DFT results

crystal; symmetry; functional; calculated energy band gap [eV]; experimental value
Zn2Ba2Si3; Cmcm; DFT (r2SCAN); 0.00; -
PuSrH2Cl8; C2/m; hybrid DFT (HSE06); 2.64; -
Mg2Sb; C2/m; hybrid DFT (HSE06); 0.00; -
SnInCuSe4; I-4; HSE06 with spin-orbit coupling; 1.16; SnInCuSe4 (tetragonal): band gap 0.71 eV